First-principles data

Calculations on NiP (space group No. 36) with r²SCAN yield a density of 6.01 g/cm^3, a decomposition energy (negative if stable) of 24 meV/atom, an E_coh of 4.48 eV per atom and a Fermi-level density of states of 0.27 per eV per atom.
Calculations on NaGaTe2 (space group No. 140) with r2SCAN+rVV10 yield a density of 5.10 g/cm^3, a decomposition energy (negative if stable) of -3 meV/atom and an E_coh of 3.00 eV per atom.
Calculations on CaV2O2F8 (space group No. 12) with r2SCAN+rVV10 yield a density of 3.09 g/cm^3.
With r2SCAN+rVV10, we obtain for orthorhombic SiS2 a density of 2.10 g/cm^3, a decomposition energy (negative if stable) of 7 meV/atom and an E_coh of 4.40 eV per atom. Experimentally, it has a density of 2020 kg/m³ (298 K) and a cohesive energy of 4.21 eV per atom (heats of formation).
With r²SCAN, we obtain for ZrMoAl (space group Cmcm) a density of 6.61 g/cm^3, a decomposition energy (negative if stable) of 23 meV/atom, an E_coh of 5.34 eV per atom and a Fermi-level density of states of 0.70 per eV per atom.
Calculations on ScZrTiOs3 (space group No. 38) with r²SCAN yield a density of 12.91 g/cm^3, a decomposition energy (negative if stable) of 35 meV/atom, an E_coh of 7.02 eV per atom and a Fermi-level density of states of 0.32 per eV per atom.
Calculations on Sn2Pb3Se2Te3 (space group R-3m) with r²SCAN yield a density of 7.346 g/cm^3, a mean nearest-neighbor separation of 3.139 Å, a cell parameter a of 4.474 Å, a lattice parameter c of 54.75 Å and a ⟨d⟩ from the Pb site to its 6 NNs of 3.156 Å.
Calculations on non-crystalline SnZnOx (Sn:Zn = 76:24) with r2SCAN+rVV10 (remark: a learned potential made the glass) yield a density of 6.44 g/cm^3.
Calculations on MoO3 (space group No. 43) with r²SCAN yield a density of 3.96 g/cm^3, a decomposition energy (negative if stable) of 91 meV/atom and an E_coh of 5.52 eV per atom. As measured, MoO3 (molybdite, Pnma) has a density of 4.71 g/cm³ (299 K, X-ray density). As measured, MoO3 (rhombic, Pnma) has a cohesive energy of 5.5367 eV per atom (0 K).
With r²SCAN, we obtain for Ti2NiRhSb2 (space group No. 160) a density of 7.63 g/cm^3.
With r2SCAN+rVV10, we obtain for In2CrTe4 (space group No. 164) a density of 5.70 g/cm^3, a decomposition energy (negative if stable) of 38 meV/atom, an E_coh of 3.12 eV per atom and a Fermi-level density of states of 0.30 per eV per atom.
With r2SCAN+rVV10, we obtain for chalcopyrite AgInS2 a density of 4.91 g/cm^3, a decomposition energy (negative if stable) of -10 meV/atom and an E_coh of 3.55 eV per atom. In the lab, it shows a density of 5 g/cm³ (chalcopyrite, low-temperature form).
With r2SCAN+rVV10, we obtain for non-crystalline Al0.71Ge0.21Si0.08O1.65 (remark: a learned potential made the glass) a density of 3.542 g/cm^3, a modulus of elasticity of 137.664 GPa, a ⟨CN_cation⟩ of 4.632, an average bond length d_avg of 1.803 Å and a formation energy relative to the pure elements of -2.832 eV per atom.
With r²SCAN, we obtain for LiSm2YTe5 (space group No. 12) a density of 5.71 g/cm^3 and a decomposition energy (negative if stable) of 4 meV/atom.
With r²SCAN, we obtain for Mg3ZnO4 (space group Pm-3m) a density of 4.46 g/cm^3, a decomposition energy (negative if stable) of 22 meV/atom and an E_coh of 4.86 eV per atom.
Calculations on ZrNbSiC (space group No. 186) with r²SCAN yield a density of 6.236 g/cm^3, a mean nearest-neighbor separation of 2.359 Å, a cell parameter a of 3.239 Å, a lattice parameter c of 13.14 Å and a ⟨d⟩ from the Si site to its 12 NNs of 2.996 Å.
With r²SCAN, we obtain for Ti4ZnN2 (space group Cmcm) a density of 5.51 g/cm^3, a decomposition energy (negative if stable) of 16 meV/atom, an E_coh of 5.54 eV per atom and a Fermi-level density of states of 0.34 per eV per atom.
With r2SCAN+rVV10, we obtain for non-crystalline silicon aluminum oxynitride (Al/(Si+Al) = 0.06, N/(N+O) = 0.13) (remark: a learned potential made the glass) a density of 2.41 g/cm^3.
Calculations on BaC4O4 (space group No. 140) with r2SCAN+rVV10 yield a density of 3.35 g/cm^3, a decomposition energy (negative if stable) of 327 meV/atom and an E_coh of 6.23 eV per atom.
Calculations on Mg2LaBiO6 (space group R-3) with HSE06 yield a density of 6.009 g/cm^3, a mean nearest-neighbor separation of 2.080 Å, a cell parameter a of 5.625 Å, a lattice parameter c of 14.90 Å and a ⟨d⟩ from the Mg site to its 6 NNs of 2.175 Å.
Calculations on non-crystalline Y0.57Zr0.43O1.71 with r2SCAN+rVV10 (remark: a learned potential made the glass) yield a density of 5.292 g/cm^3, a modulus of elasticity of 129.194 GPa, a ⟨CN_cation⟩ of 6.384, an average bond length d_avg of 2.224 Å and a formation energy relative to the pure elements of -3.778 eV per atom.
With r²SCAN, we obtain for Sr2ScAsO6 (space group No. 225) a density of 5.45 g/cm^3, a decomposition energy (negative if stable) of 24 meV/atom and an E_coh of 5.62 eV per atom.
Calculations on Be2AlO2N (space group R3m) with r²SCAN yield a density of 3.40 g/cm^3, a decomposition energy (negative if stable) of 92 meV/atom and an E_coh of 6.05 eV per atom.
With r²SCAN, we obtain for YInO3 (space group No. 185) a density of 5.97 g/cm^3, a decomposition energy (negative if stable) of 4 meV/atom and an E_coh of 5.87 eV per atom.
Calculations on TaNi2Si2 (space group I4/mmm) with r²SCAN yield a density of 9.302 g/cm^3, a mean nearest-neighbor separation of 2.338 Å, a cell parameter a of 3.576 Å, a lattice parameter c of 9.895 Å and a ⟨d⟩ from the Ta site to its 16 NNs of 2.914 Å.
Calculations on Ba2MgCaSe4 (space group No. 10) with r²SCAN yield a density of 4.593 g/cm^3, a mean nearest-neighbor separation of 3.008 Å, a cell parameter a of 7.567 Å, a length of lattice vector b of 4.363 Å, a lattice parameter c of 7.604 Å and an angle β between the conventional lattice vectors a and c of 109.4 degrees.
With r²SCAN, we obtain for CaLaCu (space group No. 63) a density of 4.333 g/cm^3, a mean nearest-neighbor separation of 3.023 Å, a cell parameter a of 3.900 Å, a length of lattice vector b of 21.39 Å, a lattice parameter c of 4.457 Å and a ⟨d⟩ from the Cu site to its 9 NNs of 3.007 Å.
Calculations on In5C3 (space group No. 147) with r²SCAN yield a density of 5.91 g/cm^3, an E_coh of 4.31 eV per atom and a Fermi-level density of states of 0.34 per eV per atom.
With r2SCAN+rVV10, we obtain for non-crystalline Hf0.52La0.37Al0.11O1.76 (remark: a learned potential made the glass) a density of 7.52 g/cm^3.
Calculations on HfZrOsAu2 (space group I4mm) with r²SCAN yield a density of 15.76 g/cm^3, a decomposition energy (negative if stable) of 124 meV/atom, an E_coh of 5.96 eV per atom and a Fermi-level density of states of 0.50 per eV per atom.
Calculations on non-crystalline lanthanum hafnium oxynitride (Hf/(La+Hf) = 0.46, N/(N+O) = 0.33) with r2SCAN+rVV10 (remark: a learned potential made the glass) yield a density of 7.569 g/cm^3, a modulus of elasticity of 98.556 GPa, a ⟨CN_cation⟩ of 5.914, an average bond length d_avg of 2.335 Å and a formation energy relative to the pure elements of -3.006 eV per atom.
Calculations on non-crystalline silicon aluminum oxynitride (Al/(Si+Al) = 0.42, N/(N+O) = 0.55) with r2SCAN+rVV10 (remark: a learned potential made the glass) yield a density of 2.93 g/cm^3.